Computed values

rev-vdW-DF2 gives Si6C5Ge (space group P3m1) a volume of the conventional unit cell of 149.8 Å³, a number of formula units Z of 1 and a volume per atom of 12.48 Å³.
r²SCAN+rVV10 predicts that Bi2TeS5 (space group Pbam) has a cell volume of 378.6 Å³ and a number of atoms in the cell of 16.
r²SCAN+rVV10 gives RaPrCuS3 (space group Cmcm) a volume of the unit cell of 605.5 Å³ and a number of formula units Z of 4.
DFT-PBEsol predicts that NiCeO3 (space group R-3c) (remark: not the ground state; doubtful) has a cell volume V (hexagonal axes) of 322.5 Å³, a number of atoms in the cell of 30 and a volume per atom of 10.75 Å³.
DFT-PBE predicts that rock-salt SrO (space group Fm-3m) has a cell volume V of 141.1 Å³ and a number of formula units Z of 4.
GAM predicts that SbAlB2P4 (space group Pm) has a volume of the unit cell of 129.8 Å³ and a number of atoms in the cell of 8.
DFT (LDA) predicts that AgAu (space group Fd-3m) has a unit cell volume of 527.0 Å³, a number of formula units Z of 16 and a volume per atom of 16.47 Å³.
rSCAN predicts that RuMoGe2 (space group P21) has a unit cell volume of 118.4 Å³ and a number of atoms in the cell of 8.
rev-vdW-DF2 predicts that In2SbF (space group P-6m2) has a unit-cell volume (8 atoms) of 200.9 Å³.
MS0 gives WS3 (space group P4/ncc) a cell volume V of 413.8 Å³, a number of atoms in the cell of 16 and a volume per atom of 25.86 Å³.
hybrid DFT (HSE06) gives TlCu3S2 (space group R-3m) a cell volume (hexagonal axes) of 463.0 Å³, a number of formula units Z of 3 and a volume per atom of 25.72 Å³.
HSE03+SOC gives WTa2N3 (space group P-62c) a unit cell volume (Z = 2) of 133.1 Å³.